Computed values

## GaInSe2 [P3m1], under 2 GPa
DD-PBE0 results
theoretical band gap: 1.19 eV

## spinel In2ZnO4 [Fd-3m], manganese-on-zinc substitution, growth conditions most conducive to defect formation
r²SCAN with HSE06 band edges results
remark: further charges may be stable; Its formation energy is below zero at every Fermi level, so either the crystal takes up this defect in bulk, or a competing phase that would limit it isn't listed
E_f(q = +5, EF = E_VBM): -3.07 eV
E_f(q = +3, EF = E_VBM): -4.02 eV
E_f(q = +2, EF = E_VBM): -3.04 eV
E_f(q = +1, EF = E_VBM): -1.86 eV

## WTiGe2Si2 [C2]
GGA-PBEsol results
formation energy: -0.36 eV atom⁻¹

## Nd2LiFrO4 [Cmcm]
r²SCAN results
remark: 4f levels left out
energy above the ground-state hull: 0.0 meV atom⁻¹
crystal density: 7.02 g/cm^3
formation energy per atom including spin-orbit coupling: -2.845 eV atom⁻¹

## SnSiTe3 [C2/m]
r²SCAN+rVV10 results
formation energy: -0.10 eV atom⁻¹

## Ta2Nb3Pt [Cmmm]
HSE results
DOS near EF (about ±0.2 eV): 0.656 states/eV per atom
modulus of rigidity (Hill average): 65.29 GPa
aggregate Young's modulus Y (VRH): 177.7 GPa
Poisson's ratio from the Hill-averaged bulk and shear moduli: 0.361
longitudinal acoustic velocity (polycrystalline average): 4.739 km/s
S-wave velocity of the polycrystalline material: 2.210 km/s

## ZnPt2Mg3Si2 [P3m1]
HISS+SOC results
DOS near EF (about ±0.2 eV): 0.172 states/eV per atom

## Cr3W3B4 [Amm2]
r²SCAN results
theoretical band gap: 0.00 eV

## MoV2 [Fmmm]
r²SCAN results
ρλ product along the least favorable axis: 5.85 ×10⁻¹⁶ Ω m²

## CdTl2F8 [C2/m]
r²SCAN shifted to the HSE06 gap results
n at 589 nm along the indicatrix axis 35° from the crystallographic c axis: 1.62
refractive index at 589 nm for light polarized along b: 1.63
refractive index at 589 nm for light polarized at 21° to a: 1.71

## Bi4Sr3BaCs4 [I-42m], -1.6% biaxial strain parallel to (001)
r²SCAN results
cell volume per atom: 51.0 A^3/atom

## LaY3Rh4 [Cm]
GGA-PBEsol results
formation energy: -0.71 eV atom⁻¹

## Ir6Cr5V [Immm]
r²SCAN results
first-neighbor distance r(V–Ir): 2.59 angstrom
first-neighbor distance r(Cr–Ir): 2.62 angstrom

## YBi2NiO6 [R3]
r²SCAN+U results
largest local spin moment inside an integration sphere: 1.74 μB

## CaZnAl6 [P4/mmm]
MACE-MPA-0 (machine-learned potential) results
lowest zone-center optical phonon frequency (negative if imaginary): 71.33 cm⁻¹

## CdAsP [I212121]
r²SCAN results
powder SHG coefficient: 4.19 pm/V
d_max for E(2ω) ∥ E(ω): 5.72 pm/V
Miller's ratio: 0.004 pm/V